DFT results

Y2SSe2 (R3m) was studied in r2SCAN+D3(BJ), where its unit cell volume (hexagonal axes, Z = 3) equals 409.4 Å³ and its volume per atom equals 27.29 Å³.
Within r²SCAN, Nb$_{4}$CN$_{3}$ (Pm) is found to have a unit cell volume (Z = 1) of 95.63 Å³.
Within r²SCAN, MnB (manganese monoboride) (I4$_{1}$/amd) is found to have a unit cell volume (16 atoms) of 134.3 Å³ and a volume per atom of 8.391 Å³.
Within GGA-PBE, AgLaO$_{2}$ (I4$_{1}$/amd) is found to have a unit cell volume (Z = 4) of 273.0 Å³.
Within r²SCAN, CuScS$_{2}$ (C2/m) is found to have a unit cell volume (16 atoms) of 290.6 Å³ and a volume per atom of 18.16 Å³.
Ba$_{2}$S$_{3}$ (I4$_{1}$md) was studied in GGA-PBEsol, where its unit cell volume equals 551.0 Å³, its number of atoms in the cell equals 20 and its volume per atom equals 27.55 Å³.
Within PET-OMat-S (machine-learned potential), ordered GaSb$_{0.5}$P$_{0.5}$ (P-4m2) is found to have a unit cell volume of 101.0 Å³ and a number of atoms in the cell of 4.
HfMo$_{2}$VO$_{8}$ (C222) was studied in r²SCAN (remark: not the ground state), where its unit cell volume (24 atoms) equals 303.4 Å³.
AgTiCo6C2 (P4/mmm) was studied in r²SCAN (remark: doubtful), where its unit cell volume equals 108.5 Å³, its number of atoms in the cell equals 10 and its volume per atom equals 10.85 Å³.
Within r²SCAN, PdSn$_{3}$V$_{16}$O$_{48}$ (P2) is found to have a unit cell volume (Z = 1) of 988.7 Å³.
Ga$_{3}$GeCN$_{3}$ (Pm) was studied in PET-OMat-S (machine-learned potential), where its unit cell volume (8 atoms) equals 95.05 Å³.
HfAg5 (C2/m) was studied in r²SCAN, where its unit cell volume (Z = 2) equals 215.0 Å³.
In$_{2}$Al$_{4}$AsP$_{3}$Sb$_{2}$ (C2) was studied in GGA-PBEsol, where its unit cell volume (24 atoms) equals 600.7 Å³ and its volume per atom equals 25.03 Å³.
Within HSE, K$_{2}$SnWO$_{6}$ (Fm-3m) is found to have a unit cell volume (Z = 4) of 505.1 Å³.
Within SevenNet-l3i5 (machine-learned potential), BaRhCoSn2 (P4/nmm) is found to have a unit cell volume (Z = 2) of 227.6 Å³.
FrAcPo$_{2}$ (P6$_{3}$/mmc) was studied in r2SCAN+rVV10, where its unit cell volume (Z = 2) equals 392.6 Å³.
Within r2SCAN+rVV10, RbGeI3 (Pna21) is found to have a unit cell volume (20 atoms) of 813.0 Å³.
Within r²SCAN, LaSc$_{2}$Ag$_{2}$ (P4/mbm) is found to have a unit cell volume (10 atoms) of 240.0 Å³.
Within SevenNet-0 (machine-learned potential), In6WO12 (R-3) is found to have a unit cell volume (hexagonal axes) of 735.3 Å³ and a number of atoms in the cell of 57.
Cu$_{2}$Si (Immm) was studied in vdW-DF-cx, where its unit cell volume (Z = 2) equals 72.34 Å³ and its volume per atom equals 12.06 Å³.
CsKRb$_{2}$I$_{2}$Br$_{2}$ (I-4m2) was studied in PET-OMat-S+D3(BJ) (machine-learned potential), where its unit cell volume equals 743.8 Å³ and its number of formula units Z equals 2.
Within HSE, BeHgZn2Te4 (P-4m2) is found to have a unit cell volume of 229.7 Å³ and a number of formula units Z of 1.
Mn3Cu3HgAl5 (P4mm) was studied in GGA-PBEsol, where its unit cell volume equals 159.6 Å³ and its number of atoms in the cell equals 12.
Within r²SCAN, KTa$_{4}$C$_{3}$N$_{2}$ (R-3m) is found to have a unit cell volume (hexagonal axes, 30 atoms) of 363.6 Å³.